DFT results

r²SCAN+rVV10 with HSE06 band edges gives a hydrogen interstitial defect in ZnIn2Se2S2 (space group P1) (in the growth that favours it most) a formation energy at the VBM for charge state +1 of -0.09 eV and a formation energy at the VBM for charge state -1 of 3.74 eV.